First-principles data

At the r2SCAN+U level, Co3F5O in Pmn2_1 shows a b-axis electron effective mass of 11 m0 and an electron effective mass m_e* along the c direction of 11 m0.
At the r²SCAN level, SnSr4Zn in P-1 shows a density of states at the Fermi level with spin-orbit coupling of 0.34 per eV per atom.
According to r²SCAN, Hf2N2S in P-3m1 has an energy above the convex hull of 15 meV atom⁻¹, an E_coh of 7.03 eV/atom, a ρ_calc of 9.73 g/cc and a formation energy per atom including spin-orbit coupling of -1.976 eV/atom.
At the r2SCAN+D3(BJ) level, S2Se2SnZr in P3m1 (+2.4% biaxial (0001) strain at constant perpendicular cell length) shows a mean nearest-neighbour (NN) spacing of 2.640 angstrom, a min. S–1NN distance of 2.585 angstrom and a maximum first-shell S–neighbour separation r_max of 2.624 angstrom.